DFT results

- Nb3VCr2Co2 (#65): PET-OMat-S (machine-learned potential) compression modulus 200 GPa
- C14H11NO2 (#2): r2SCAN+rVV10 compression modulus 14 GPa
- Os4Al3Si (P4/mmm): PBEsol compression modulus 265 GPa
- BaLaON (#29): r2SCAN compression modulus 65 GPa